B2NAs in P-4m2, +3% uniaxial strain along [110], other dimensions held
functional: PBE
elastic strain energy: 9.775 meV atom⁻¹
uniaxial normal stress (compression negative): 10.69 GPa

alpha-Ga4GeO8 in C2/m, +4.5% shear strain between [010] and [001]
functional: GFN1-xTB (tight binding)
elastic strain energy: 3.684 meV atom⁻¹
shearing stress (τ): 2.255 GPa

rhombohedral MgZnGe₂O₆ in R3, #146, uniaxial strain ε = +1.2% along [112̄0]
functional: MACE-MPA-0 (machine-learned potential)
elastic strain energy: 1.128 meV atom⁻¹
uniaxial normal stress (compression negative): 2.955 GPa

bcc wolfram, +1% biaxial strain parallel to (111)
functional: MACE-MPA-0 (machine-learned potential)
elastic strain energy: 5.435 meV atom⁻¹
mean in-plane stress (negative in compression): 5.347 GPa

cooperite (platinous sulfide), under biaxial strain of -4.5% in the (001) plane, other dimensions fixed
functional: PET-OMat-S (machine-learned potential)
elastic strain energy: 61.36 meV atom⁻¹
mean in-plane stress (negative in compression): -12.80 GPa

gamma-TiCu in P4/nmm, #129, +1% biaxial strain parallel to (001)
functional: PET-OMat-S (machine-learned potential)
elastic strain energy: 1.486 meV atom⁻¹
mean in-plane stress (negative in compression): 1.685 GPa

cubic Cu (copper) in Fm3̄m, #225, -2.25% biaxial strain parallel to (001)
functional: PBE
remark: doubtful
elastic strain energy: 6.345 meV atom⁻¹

B1 magnesium monoxide, +1.2% biaxial strain parallel to (001)
functional: r2SCAN+D3(BJ)
elastic strain energy: 3.521 meV atom⁻¹
mean in-plane stress (negative in compression): 4.242 GPa

rhombohedral MgGeN₂ (magnesium germanium nitride) in R3̄m, #166, -1.5% biaxial strain parallel to (0001)
functional: PET-MAD-S 1.6+D3(BJ) (machine-learned potential)
elastic strain energy: 8.446 meV atom⁻¹
mean in-plane stress (negative in compression): -10.12 GPa

rhombohedral ordered Mg₀.₅Hg₀.₅Se in R3m, #160, -1% biaxial strain parallel to (101̄0)
functional: PBEsol
elastic strain energy: 1.082 meV atom⁻¹
mean in-plane stress (negative in compression): -0.611 GPa

tetragonal TiCd intermetallic in P4/nmm, #129, +2% biaxial strain parallel to (001)
functional: rev-vdW-DF2
remark: doubtful
elastic strain energy: 5.679 meV atom⁻¹

NaNO2 in Imm2, +1.5% shear strain between [010] and [100]
functional: PBE
elastic strain energy: 0.175 meV atom⁻¹
shearing stress (τ): 0.149 GPa

rocksalt strontium monoselenide, -3.6% biaxial strain parallel to (001)
functional: PBEsol
elastic strain energy: 34.82 meV atom⁻¹
mean in-plane stress (negative in compression): -5.450 GPa

rhombohedral SrHfCO in R3m, #160, -2.4% biaxial strain parallel to (0001)
functional: PET-OMat-S (machine-learned potential)
elastic strain energy: 16.78 meV atom⁻¹
mean in-plane stress (negative in compression): -7.694 GPa

Ti2RuFeO6 in R3, -0.75% uniaxial strain along [11-20]
functional: PET-MAD-S 1.6 (machine-learned potential)
elastic strain energy: 0.176 meV atom⁻¹
uniaxial normal stress (compression negative): -0.990 GPa

zinc-blende BP in F-43m, +2% uniaxial strain along [111], other dimensions held
functional: PBEsol
elastic strain energy: 5.793 meV atom⁻¹
uniaxial normal stress (compression negative): 7.968 GPa